Simulation summary

compound & symmetry & theory & result \\
\hline
CrVO₂Cl₂ & Pmm2 & r2SCAN+U+rVV10 shifted to the HSE06 gap & refractive index extrapolated to infinite wavelength 2.01; clamped-ion dielectric permittivity ε(∞) 4.04; real part of the complex refractive index at 589 nm 2.07; Δn(λ → ∞) 0.088; birefringence value (Δn) at λ = 589 nm 0.099; Vd 22 \\
PbFe₃(CO₃)₄ & C2 & r2SCAN+U shifted to the HSE06 gap & refractive index extrapolated to infinite wavelength 1.84; clamped-ion dielectric permittivity ε(∞) 3.39; real part of the complex refractive index at 589 nm 1.88; Δn(λ → ∞) 0.209; birefringence value (Δn) at λ = 589 nm 0.225; Vd 34 \\
CaCrO₃ & P1̄ & r2SCAN+U shifted to the HSE06 gap & refractive index extrapolated to infinite wavelength 2.59; clamped-ion dielectric permittivity ε(∞) 6.71; real part of the complex refractive index at 589 nm 3.09; Δn(λ → ∞) 0.498; birefringence value (Δn) at λ = 589 nm 1.100; direct-transition absorption onset at α = 1 × 10⁴ cm⁻¹ 2.20 eV \\
MgHgZn₂Se₄ & I4̄2m & r2SCAN+rVV10 shifted to the HSE06 gap & refractive index extrapolated to infinite wavelength 2.50; clamped-ion dielectric permittivity ε(∞) 6.26; real part of the complex refractive index at 589 nm 2.83; Δn(λ → ∞) 0.000; birefringence value (Δn) at λ = 589 nm 0.019; direct-transition absorption onset at α = 1 × 10⁴ cm⁻¹ 2.02 eV \\
Tl₂SmP₂S₇ & C2/c & r2SCAN+rVV10 shifted to the HSE06 gap & refractive index extrapolated to infinite wavelength 2.42; clamped-ion dielectric permittivity ε(∞) 5.85; real part of the complex refractive index at 589 nm 2.54; Δn(λ → ∞) 0.121; birefringence value (Δn) at λ = 589 nm 0.137; Vd 15 \\
LiVRuSi & F4̄3m & r2SCAN shifted to the HSE06 gap & refractive index extrapolated to infinite wavelength 5.06; clamped-ion dielectric permittivity ε(∞) 25.6; real part of the complex refractive index at 589 nm 5.16; direct-transition absorption onset at α = 1 × 10⁴ cm⁻¹ 1.47 eV; calculated absorption threshold measured from the band-gap energy 0.49 eV; direct-transition absorption onset at α = 10 × 10⁴ cm⁻¹ 1.49 eV \\
Co(VO)2(PO4)2·4H2O & P-1 & r2SCAN+U shifted to the HSE06 gap & refractive index extrapolated to infinite wavelength 1.70; clamped-ion dielectric permittivity ε(∞) 2.90; real part of the complex refractive index at 589 nm 1.72; Δn(λ → ∞) 0.178; birefringence value (Δn) at λ = 589 nm 0.191; Vd 44 \\
C₁₀H₆Cl₆CuN₂ & C2/c & r2SCAN+rVV10 shifted to the HSE06 gap & refractive index extrapolated to infinite wavelength 1.78; clamped-ion dielectric permittivity ε(∞) 3.15; real part of the complex refractive index at 589 nm 1.82; Δn(λ → ∞) 0.164; birefringence value (Δn) at λ = 589 nm 0.166; Vd 24 \\
C₁₀H₈N₆O₄Tl₂ & P2₁/c & r2SCAN+rVV10 shifted to the HSE06 gap & refractive index extrapolated to infinite wavelength 1.87; clamped-ion dielectric permittivity ε(∞) 3.49; real part of the complex refractive index at 589 nm 1.93; Δn(λ → ∞) 0.294; birefringence value (Δn) at λ = 589 nm 0.334; Vd 18 \\
Mg₁₄NiAlO₁₆ & Pmmm & r2SCAN+U shifted to the HSE06 gap & refractive index extrapolated to infinite wavelength 1.73; clamped-ion dielectric permittivity ε(∞) 3.00; real part of the complex refractive index at 589 nm 1.75; Δn(λ → ∞) 0.024; birefringence value (Δn) at λ = 589 nm 0.030; direct-transition absorption onset at α = 1 × 10⁴ cm⁻¹ 4.84 eV \\
C7H8MnO7 & P3221 & r2SCAN+rVV10 shifted to the HSE06 gap & refractive index extrapolated to infinite wavelength 1.65; clamped-ion dielectric permittivity ε(∞) 2.73; real part of the complex refractive index at 589 nm 1.70; Δn(λ → ∞) 0.055; birefringence value (Δn) at λ = 589 nm 0.046; Vd 19 \\
TiO(SO₄) (titanium(IV) oxysulfate) & Pnma & r2SCAN shifted to the HSE06 gap & refractive index extrapolated to infinite wavelength 1.85; clamped-ion dielectric permittivity ε(∞) 3.43; real part of the complex refractive index at 589 nm 1.92; Δn(λ → ∞) 0.132; birefringence value (Δn) at λ = 589 nm 0.161; Vd 17 \\
PbU₂S₅ & P2₁/c & r2SCAN shifted to the HSE06 gap & refractive index extrapolated to infinite wavelength 2.96; clamped-ion dielectric permittivity ε(∞) 8.73; real part of the complex refractive index at 589 nm 2.98; Δn(λ → ∞) 0.143; birefringence value (Δn) at λ = 589 nm 0.558; direct-transition absorption onset at α = 1 × 10⁴ cm⁻¹ 1.89 eV \\
BaCa₂V₂O₈ & R3̄m & r2SCAN shifted to the HSE06 gap & refractive index extrapolated to infinite wavelength 2.00; clamped-ion dielectric permittivity ε(∞) 3.99; real part of the complex refractive index at 589 nm 2.04; Δn(λ → ∞) 0.027; birefringence value (Δn) at λ = 589 nm 0.029; Vd 30 \\
BeN₆O₁₄ & Fdd2 & r2SCAN+rVV10 shifted to the HSE06 gap & refractive index extrapolated to infinite wavelength 1.78; clamped-ion dielectric permittivity ε(∞) 3.19; real part of the complex refractive index at 589 nm 1.86; Δn(λ → ∞) 0.064; birefringence value (Δn) at λ = 589 nm 0.076; Vd 12 \\
CaMn₂O₆ & C2/m & r2SCAN+U shifted to the HSE06 gap & refractive index extrapolated to infinite wavelength 2.57; clamped-ion dielectric permittivity ε(∞) 6.58; real part of the complex refractive index at 589 nm 3.68; Δn(λ → ∞) 0.595; birefringence value (Δn) at λ = 589 nm 3.016; direct-transition absorption onset at α = 1 × 10⁴ cm⁻¹ 1.88 eV \\
Ba4Bi2O & I4/mmm & r2SCAN+rVV10 shifted to the HSE06 gap & refractive index extrapolated to infinite wavelength 2.98; clamped-ion dielectric permittivity ε(∞) 8.91; real part of the complex refractive index at 589 nm 3.83; Δn(λ → ∞) 0.123; birefringence value (Δn) at λ = 589 nm 0.744; direct-transition absorption onset at α = 1 × 10⁴ cm⁻¹ 1.08 eV \\
Cu₂TeSe₃ & Cc & r2SCAN shifted to the HSE06 gap & refractive index extrapolated to infinite wavelength 3.63; clamped-ion dielectric permittivity ε(∞) 13.2; real part of the complex refractive index at 589 nm 4.19; Δn(λ → ∞) 0.386; birefringence value (Δn) at λ = 589 nm 0.578; direct-transition absorption onset at α = 1 × 10⁴ cm⁻¹ 1.50 eV \\
K₂LaAcO₄ & P2/m & r2SCAN shifted to the HSE06 gap & refractive index extrapolated to infinite wavelength 1.83; clamped-ion dielectric permittivity ε(∞) 3.35; real part of the complex refractive index at 589 nm 1.86; Δn(λ → ∞) 0.083; birefringence value (Δn) at λ = 589 nm 0.091; Vd 36 \\
orthorhombic barium plumbate & - & r2SCAN shifted to the HSE06 gap & refractive index extrapolated to infinite wavelength 2.60; clamped-ion dielectric permittivity ε(∞) 6.73; real part of the complex refractive index at 589 nm 2.34; Δn(λ → ∞) 0.050; birefringence value (Δn) at λ = 589 nm 0.063; direct-transition absorption onset at α = 1 × 10⁴ cm⁻¹ 1.05 eV \\
AcCuOsO6 & P1 & r2SCAN shifted to the HSE06 gap & refractive index extrapolated to infinite wavelength 2.81; clamped-ion dielectric permittivity ε(∞) 7.88; real part of the complex refractive index at 589 nm 2.64; Δn(λ → ∞) 0.581; birefringence value (Δn) at λ = 589 nm 1.177; direct-transition absorption onset at α = 1 × 10⁴ cm⁻¹ 1.28 eV \\
Cs3IrH6 & Fm-3m & r2SCAN shifted to the HSE06 gap & refractive index extrapolated to infinite wavelength 1.88; clamped-ion dielectric permittivity ε(∞) 3.55; real part of the complex refractive index at 589 nm 1.93; Vd 26; direct-transition absorption onset at α = 1 × 10⁴ cm⁻¹ 4.63 eV; calculated absorption threshold measured from the band-gap energy 0.46 eV \\
C₁₆H₁₂Ca₃N₂O₁₆ & P1̄ & r2SCAN+rVV10 shifted to the HSE06 gap & refractive index extrapolated to infinite wavelength 1.70; clamped-ion dielectric permittivity ε(∞) 2.88; real part of the complex refractive index at 589 nm 1.73; Δn(λ → ∞) 0.273; birefringence value (Δn) at λ = 589 nm 0.304; Vd 27 \\
Tl₂BeSiTe₄ & I4̄2m & r2SCAN+rVV10 shifted to the HSE06 gap & refractive index extrapolated to infinite wavelength 3.32; clamped-ion dielectric permittivity ε(∞) 11.1; real part of the complex refractive index at 589 nm 4.03; Δn(λ → ∞) 0.128; birefringence value (Δn) at λ = 589 nm 0.390; direct-transition absorption onset at α = 1 × 10⁴ cm⁻¹ 1.24 eV \\